intermetallic CrNi6Sn (space group #123) by r2SCAN meta-GGA -> unsigned on-site spin magnetic moment (Cr, w/ SOC) 2.36 μ_B, total spin magnetic moment with spin-orbit coupling 2.24 μB per formula unit
silver mercury chloride AgHg3Cl8 (space group #2) by r2SCAN+rVV10 -> unsigned on-site spin magnetic moment (Ag, w/ SOC) 0.37 μ_B
YBiCr2O6 (space group R3) by r2SCAN+U -> unsigned on-site spin magnetic moment (Cr, w/ SOC) 2.38 μ_B
Sr2FeSbO6 (space group #225) by r2SCAN+U -> unsigned on-site spin magnetic moment (Fe, w/ SOC) 4.00 μ_B
magnesium uranium iodide MgUI6 (space group #162) by r2SCAN+rVV10 -> unsigned on-site spin magnetic moment (U, w/ SOC) 1.96 μ_B
Sc5In2Te2 (space group Cmce) by r2SCAN meta-GGA -> unsigned on-site spin magnetic moment (Sc, w/ SOC) 0.37 μ_B, total spin magnetic moment with spin-orbit coupling 3.00 μB per formula unit
RhPt12Ga3 (space group P4/mmm) by r2SCAN meta-GGA -> unsigned on-site spin magnetic moment (Rh, w/ SOC) 0.77 μ_B, total spin magnetic moment with spin-orbit coupling 1.56 μB per formula unit
Ti3Ta (space group Imm2) by r2SCAN meta-GGA -> unsigned on-site spin magnetic moment (Ti, w/ SOC) 0.38 μ_B
intermetallic Co4NiPt4 (space group #139) by r2SCAN meta-GGA -> unsigned on-site spin magnetic moment (Co, w/ SOC) 2.13 μ_B, unsigned on-site spin magnetic moment (Ni, w/ SOC) 0.87 μ_B, unsigned on-site spin magnetic moment (Pt, w/ SOC) 0.37 μ_B, total spin magnetic moment with spin-orbit coupling 10.23 μB per formula unit
UAl4 (space group Imma) by r2SCAN meta-GGA -> unsigned on-site spin magnetic moment (U, w/ SOC) 2.20 μ_B
TlCr(SeO4)2 (space group #147) by r2SCAN meta-GGA -> unsigned on-site spin magnetic moment (Cr, w/ SOC) 2.41 μ_B
lead copper neptunium sulfide Pb2CuNpS5 (space group #36) by r2SCAN meta-GGA -> unsigned on-site spin magnetic moment (Cu, w/ SOC) 0.15 μ_B, unsigned on-site spin magnetic moment (Np, w/ SOC) 2.33 μ_B, total spin magnetic moment with spin-orbit coupling 1.88 μB per formula unit
copper zinc iridium oxide CuZnIrO4 (space group #74) by r2SCAN meta-GGA -> unsigned on-site spin magnetic moment (Cu, w/ SOC) 0.60 μ_B, unsigned on-site spin magnetic moment (Ir, w/ SOC) 0.32 μ_B
intermetallic TiNi2Pt9 (space group #123) by r2SCAN meta-GGA -> unsigned on-site spin magnetic moment (Ni, w/ SOC) 0.98 μ_B
manganese tantalum oxide Mn2TaO5 (space group #63) by r2SCAN+U -> unsigned on-site spin magnetic moment (Mn, w/ SOC) 3.78 μ_B, total spin magnetic moment with spin-orbit coupling 9.00 μB per formula unit
barium neptunium fluoride Ba2NpF8 (space group #12) by r2SCAN+U -> unsigned on-site spin magnetic moment (Np, w/ SOC) 2.47 μ_B, total spin magnetic moment with spin-orbit coupling 2.88 μB per formula unit
ZrFeIr4Zn2 (space group P4/mmm) by r2SCAN meta-GGA -> unsigned on-site spin magnetic moment (Fe, w/ SOC) 3.39 μ_B, unsigned on-site spin magnetic moment (Ir, w/ SOC) 0.26 μ_B, total spin magnetic moment with spin-orbit coupling 4.25 μB per formula unit
Pd6PtCu (space group P4/mmm) by r2SCAN meta-GGA -> unsigned on-site spin magnetic moment (Pt, w/ SOC) 0.24 μ_B, total spin magnetic moment with spin-orbit coupling 1.52 μB per formula unit
cesium sodium chromium iodide Cs2NaCrI6 (space group #164) by r2SCAN+U+rVV10 -> unsigned on-site spin magnetic moment (Cr, w/ SOC) 3.25 μ_B
lithium manganese americium nitride Li3MnAmN3 (space group #148) by r2SCAN meta-GGA -> unsigned on-site spin magnetic moment (Mn, w/ SOC) 1.98 μ_B, unsigned on-site spin magnetic moment (Am, w/ SOC) 5.47 μ_B
LaCuTa2O7Br (space group #123) by r2SCAN meta-GGA -> unsigned on-site spin magnetic moment (Cu, w/ SOC) 0.55 μ_B
strontium manganese platinum germanide Sr2MnPt4Ge3 (space group #115) by r2SCAN meta-GGA -> unsigned on-site spin magnetic moment (Mn, w/ SOC) 3.96 μ_B
Co7(TeO3)4Br6 (space group #15) by r2SCAN+U -> unsigned on-site spin magnetic moment (Co, w/ SOC) 2.54 μ_B, total spin magnetic moment with spin-orbit coupling 3.00 μB per formula unit
radium gadolinium neptunium oxide Ra2GdNpO6 (space group #225) by r2SCAN+U -> unsigned on-site spin magnetic moment (Gd, w/ SOC) 6.80 μ_B, unsigned on-site spin magnetic moment (Np, w/ SOC) 1.72 μ_B, total spin magnetic moment with spin-orbit coupling 8.86 μB per formula unit